crystal; symmetry; system; theory; result
orthorhombic Sr₃Pt₂Si₂; Immm; -; r²SCAN; "ε′(633 nm) -6.7; absorptive part ε2 of the complex permittivity for 633 nm light 12"
monoclinic La₂NiFeO₆; C2/m; -; r²SCAN+U; "number of 3d electrons per iron atom in filled states 5.6; mean energy of the filled iron 3d states measured from the Fermi level -6.47 eV; number of 2p electrons per oxygen atom in filled states 4.9; mean energy of the filled oxygen 2p states measured from the Fermi level -3.23 eV"
orthorhombic Sn₃ZnO₄; Amm2; -2% biaxial strain in the (001) plane; rVV10; frequency of the lowest Γ-point optical mode (negative values denote imaginary frequencies) 68.06 1/cm
orthorhombic BaCa₂Zr₂O₇; Imm2; -; r²SCAN; atomic volume 14.6 Å^3/atom